First-principles data

Calculations on stannite-type Cu₂ZnSiTe₄ with r2SCAN+rVV10, harmonic yield a top of the phonon spectrum by r2SCAN of 358 cm⁻¹, a vibrational entropy at 298 K by r2SCAN of 306.4 J/(mol K), a most imaginary phonon (negative, or 0 if there is none) by r2SCAN of 0 cm⁻¹, a root-mean-square displacement of Cu along one axis at 0 K by r2SCAN of 0.0508 Å, a mean frequency of Cu's vibrations by r2SCAN of 135 cm⁻¹ and a mean force constant of Cu by r2SCAN of 79 N/m.

With r2SCAN+rVV10, harmonic, we obtain for Sc4SiTe3 (P2/c) a top of the phonon spectrum by r2SCAN of 348 cm⁻¹, a vibrational entropy at 298 K by r2SCAN of 272.8 J/(mol K), a most imaginary phonon (negative, or 0 if there is none) by r2SCAN of 0 cm⁻¹, a root-mean-square displacement of Te along one axis at 0 K by r2SCAN of 0.0375 Å, a mean frequency of Te's vibrations by r2SCAN of 110 cm⁻¹ and a mean force constant of Te by r2SCAN of 107 N/m.

Calculations on Ga2SbAs (I-42d) with r2SCAN+rVV10, harmonic yield a top of the phonon spectrum by r2SCAN of 270 cm⁻¹, a vibrational entropy at 298 K by r2SCAN of 140.0 J/(mol K), a most imaginary phonon (negative, or 0 if there is none) by r2SCAN of 0 cm⁻¹, a root-mean-square displacement of Sb along one axis at 0 K by r2SCAN of 0.0375 Å, a mean frequency of Sb's vibrations by r2SCAN of 135 cm⁻¹ and a mean force constant of Sb by r2SCAN of 163 N/m.

Calculations on AgIn3Sb2Te2 (P-4m2) with r2SCAN+rVV10, harmonic yield a top of the phonon spectrum by r2SCAN of 190 cm⁻¹, a vibrational entropy at 298 K by r2SCAN of 366.4 J/(mol K), a most imaginary phonon (negative, or 0 if there is none) by r2SCAN of 0 cm⁻¹, a root-mean-square displacement of Te along one axis at 0 K by r2SCAN of 0.0431 Å, a mean frequency of Te's vibrations by r2SCAN of 106 cm⁻¹ and a mean force constant of Te by r2SCAN of 103 N/m.

With r2SCAN+rVV10, harmonic, we obtain for the silver sulfide AgS₂ (Pa3̄) a top of the phonon spectrum by r2SCAN of 549 cm⁻¹, a vibrational entropy at 298 K by r2SCAN of 102.9 J/(mol K), a most imaginary phonon (negative, or 0 if there is none) by r2SCAN of 0 cm⁻¹, a root-mean-square displacement of Ag along one axis at 0 K by r2SCAN of 0.0447 Å, a mean frequency of Ag's vibrations by r2SCAN of 93 cm⁻¹ and a mean force constant of Ag by r2SCAN of 68 N/m.

Calculations on K2PtTe2 (Cmc21) with r2SCAN+rVV10, harmonic yield a top of the phonon spectrum by r2SCAN of 188 cm⁻¹, a vibrational entropy at 298 K by r2SCAN of 223.0 J/(mol K), a most imaginary phonon (negative, or 0 if there is none) by r2SCAN of 0 cm⁻¹, a mean frequency of Te's vibrations by r2SCAN of 110 cm⁻¹ and a mean force constant of Te by r2SCAN of 111 N/m.

Calculations on Tb₃Sb₂Te (C2/c) with r2SCAN+rVV10, harmonic yield a top of the phonon spectrum by r2SCAN of 159 cm⁻¹, a vibrational entropy at 298 K by r2SCAN of 258.6 J/(mol K), a most imaginary phonon (negative, or 0 if there is none) by r2SCAN of 0 cm⁻¹, a root-mean-square displacement of Te along one axis at 0 K by r2SCAN of 0.0365 Å, a mean frequency of Te's vibrations by r2SCAN of 114 cm⁻¹ and a mean force constant of Te by r2SCAN of 105 N/m.

With r2SCAN+rVV10, harmonic, we obtain for Cu2GeTe2Se (Imm2) a top of the phonon spectrum by r2SCAN of 232 cm⁻¹, a vibrational entropy at 298 K by r2SCAN of 237.0 J/(mol K), a most imaginary phonon (negative, or 0 if there is none) by r2SCAN of 0 cm⁻¹, a root-mean-square displacement of Ge along one axis at 0 K by r2SCAN of 0.0443 Å, a mean frequency of Ge's vibrations by r2SCAN of 163 cm⁻¹ and a mean force constant of Ge by r2SCAN of 132 N/m.